Computed values

Compound; Space group; Functional; Stacking period per layer in the parent crystal [Å]; Shortest distance between atoms in adjacent layers [Å]
F₆NaSn₂Tl; R3; r2SCAN+rVV10; 5.75; 3.18